Computed values

Task: estimate the r2SCAN+SOC result for a neutral Zr-on-Ag antisite in ZrAgCu [P-6m2] (36-atom cell).
Answer: electronic density of states near the Fermi level (within about 0.4 eV) 0.675 states/eV per atom

Q: What does DFT-r2SCAN give for ScZrAg [Cmcm]?
A: The EFG Vzz (Sc) is -2.16 ×10²¹ V/m², the quadrupole asymmetry parameter for scandium is 0.16, the Sc quadrupolar coupling constant CQ (absolute value) is 11.5 MHz, the position of the highest-frequency peak in the scandium NQR spectrum is 2.45 MHz, the EFG Vzz (Zr) is 7.42 ×10²¹ V/m² and the quadrupole asymmetry parameter for zirconium is 0.48.

Task: estimate the r2SCAN+rVV10 result for I-42d ZnCN2(110) on Pc Ag2ZnSiS4(010).
Answer: work of separation 0.630 J/m2, minimum atom–atom distance between film and substrate 2.05 Å and interface dipole potential 0.294 eV

Task: estimate the DFT-r2SCAN result for ScTi6Sn4 [R-3m].
Answer: average Bader charge of Sc 1.49 e, average Bader charge of Ti 0.84 e and average Bader charge of Sn -1.63 e

Task: estimate the DFT-r2SCAN result for CuInGeS4 [I-4].
Answer: bulk modulus B0 44 GPa

Q: What does DFT-r2SCAN give for TbBi2O4Br [P4/mmm]?
A: The terbium phonon band centre is 130 cm-1, the bismuth phonon band centre is 114 cm-1, the oxygen phonon band centre is 392 cm-1 and the bromine phonon band centre is 83 cm-1.

Q: What does DFT-r2SCAN give for Y12Si5S28 [P1]?
A: The DOS effective mass md* of the conduction band is 1.9 m_0, the CB effective density of states at 300 K is 6.8e+19 cm^-3, the ΔE to next CB is 0.32 eV, the hole effective mass is 4.4 m_0, the density of states effective mass of holes is 6.5 m_0 and the NV (300 K) is 4.1e+20 cm^-3.

Q: What does DFT-r2SCAN give for Cu2AgAu3 [P4/mmm]?
A: The R(450 nm) is 50 %, the R(550 nm) is 62 %, the R(633 nm) is 77 % and the R(650 nm) is 81 %.

Task: estimate the DFT-r2SCAN result for hcp Fe.
Answer: (ρλ)_max (worst transport axis) 7.02 ×10⁻¹⁶ Ω m² and spin polarization P of the electric current 47 %

Q: What does DFT-r2SCAN give for Sr2CuMn3P4 [P-4m2]?
A: The crystallographic density Dx is 4.616 g cm⁻³, the average distance from each atom to its closest neighbor is 2.641 Å, the cell parameter a is 4.438 Å, the unit-cell edge length c is 9.633 Å and the average distance from the Mn site to its first coordination shell is 2.484 Å.

Q: What does DFT-r2SCAN give for the (130) surface of SrSc4O6 [Cmcm] (ending in Sr over half a plane of O and 2 O)?
A: The displacement of surface strontium atoms away from the middle of the slab is 0.11 Å.

Task: estimate the DFT-r2SCAN result for Zr2Nb4C3Sb3 [C2/c].
Answer: (ρλ)_max (worst transport axis) 28.0 ×10⁻¹⁶ Ω m²

Task: estimate the DFT-r2SCAN result for ordered Cd0.5Zn0.5S [P-4m2] (1 GPa).
Answer: relative change in volume ΔV/V0 -1.413 %

Task: estimate the HSE06 with spin–orbit coupling result for holes in Ba3V2Se8 [R-3m].
Answer: absolute Seebeck coefficient S(T = 600 K) at doping level N = 1e+18 cm⁻³ 553 μV/K, absolute Seebeck coefficient S(T = 600 K) at doping level N = 1e+19 cm⁻³ 355 μV/K, absolute Seebeck coefficient S(T = 600 K) at doping level N = 1e+20 cm⁻³ 166 μV/K and absolute Seebeck coefficient S(T = 600 K) at doping level N = 1e+21 cm⁻³ 84 μV/K

Task: estimate the DFT-r2SCAN result for BSi2As [I-42d] (1.5 GPa).
Answer: volume per atom 16.0 A^3/atom

Q: What does DFT-r2SCAN give for Y6PtSe2S3 [C2/m] (remark: metallic, and in good metals electrons carry most of the heat)?
A: The K/μ is 1.80, the longitudinal wave speed cL is 4.93 km s⁻¹, the shear wave velocity is 2.78 km s⁻¹, the average sound velocity is 3.09 km s⁻¹, the Debye temperature (ΘD) is 325 K and the theoretical minimum κL is 0.73 W/(m·K).